First-principles data

In3GaTa4O16 (C2), on the lattice of In3GaV4O16 by HSE06 hybrid DFT → calculated lowest direct bandgap 5.875 eV
Ba2LuAgO4 (P4/mmm) by HSE06 hybrid DFT → calculated lowest direct bandgap 3.318 eV
LiNbO3-type zinc metastannate (R3c) by r2SCANh → calculated lowest direct bandgap 2.979 eV; vs lab value: band gap 3.4 eV
tetragonal Ti2FePdBi2 (I-42d), at a pressure of 2.5 GPa by DD-r2SCANH → calculated lowest direct bandgap 1.073 eV
rhombohedral ordered In0.5Ga0.5As (R3m) by HSE06 hybrid DFT → calculated lowest direct bandgap 0.454 eV; vs lab value: In0.5Ga0.5As (alloy, F-43m): band gap 0.72 eV (polycrystal, 300 K, direct, n = 5e16 to 2.5e18 cm-3, photoconductivity)
Mg2Hg2SSe3 (P3m1) by SCAN → calculated lowest direct bandgap 0.421 eV
orthorhombic K3AgH4 (Imm2) by HSE06 hybrid DFT → calculated lowest direct bandgap 3.094 eV
CuSiAsS (R3m), (11-20) surface, 3.8 Å film by DFT (PBEsol) → calculated lowest direct bandgap 1.221 eV
ScCd3AlO6 (R3m), at 16 GPa by evGW@r2SCAN → calculated lowest direct bandgap 2.446 eV
trigonal Al2BP3 (P3m1), under biaxial strain of -0.5% in the (0001) plane by HSE06 hybrid DFT → calculated lowest direct bandgap 2.171 eV
rhombohedral ordered Cd0.75Hg0.25S0.5Se0.5 (R3m), under biaxial strain of -0.8% in the (11-20) plane by HSE06 hybrid DFT → calculated lowest direct bandgap 1.166 eV, elastic strain energy 1.101 meV per atom, average in-plane normal stress (+ tensile, − compressive) -0.682 GPa
KIrS2, (11-20) film, about 11 Å thick (on the ordered crystal's own axes) by sX-LDA → calculated lowest direct bandgap 1.197 eV
orthorhombic Ba2Lu2S5 (Ima2) by B3LYP → calculated lowest direct bandgap 3.348 eV
(010)-oriented orthorhombic In2SnTeO8 surface (Cmmm), thickness t = 10.5 Å by HSE12s+SOC → calculated lowest direct bandgap 3.162 eV
rhombohedral carbon dioxide (R-3c), at a pressure of 1 GPa by GW (G0W0 from r2SCAN) → calculated lowest direct bandgap 10.70 eV
Sb6WO12 (R-3) by LAK → calculated lowest direct bandgap 2.996 eV